Simulation summary

formula; symmetry; method; result
Mn2Au; I4/mmm; DFT-r2SCAN; "Mn 3d PDOS per atom integrated over occupied states 5.5; mean energy of the filled manganese 3d states measured from the Fermi level -3.28 eV; Au 5d PDOS per atom integrated over occupied states 9.6; mean energy of the filled gold 5d states measured from the Fermi level -5.22 eV"
LaAg2In; P63/mmc; DFT-r2SCAN; "In 5s PDOS per atom integrated over occupied states 1.3; mean energy of the filled indium 5s states measured from the Fermi level -5.64 eV; In 5p PDOS per atom integrated over occupied states 2.4; mean energy of the filled indium 5p states measured from the Fermi level -2.00 eV"